DFT results

HSE predicts that Ge₂MnSe₄ [R3̄m] (remark: other calculations of this phase find no net moment) has a total magnetic moment per formula unit of 3.80 Bohr magnetons. r²SCAN+rVV10 predicts that rubidium copper trichloride (RbCuCl₃) [I4/mcm] has a total magnetic moment per formula unit of 0.00 Bohr magnetons. r²SCAN gives CoFePtNi [P2/m] (remark: another spin order may be lower) a total magnetic moment per formula unit of 6.18 Bohr magnetons. r²SCAN+rVV10 gives BaIr5Al5 [P4/nmm] a total magnetic moment per formula unit of 0.00 Bohr magnetons. r²SCAN+rVV10 predicts that FeKP [P4/nmm] has a total magnetic moment per formula unit of 0.00 Bohr magnetons. r²SCAN+rVV10 predicts that Al₂HfS₅ [P6₃mc] has a total magnetic moment per formula unit of 0.00 Bohr magnetons. r²SCAN predicts that Am₂BaS₈Si₂ [Cc] has a total magnetic moment per formula unit of 12.00 Bohr magnetons. r²SCAN+rVV10 predicts that CHgTa₂ [P6₃/mmc] has a total magnetic moment per formula unit of 0.00 Bohr magnetons. AM05 predicts that Sc5Cr [Cmmm] (remark: not the ground state) has a total magnetic moment per formula unit of 3.42 Bohr magnetons. r²SCAN predicts that Li2InGa [F-43m] has a total magnetic moment per formula unit of 0.00 Bohr magnetons. r²SCAN gives holmium oxyfluoride (HoOF) [R3̄m] (remark: 4f moments left out) a total magnetic moment per formula unit of 0.00 Bohr magnetons. r²SCAN predicts that Ba5GeN2 [I4/mmm] has a total magnetic moment per formula unit of 0.00 Bohr magnetons.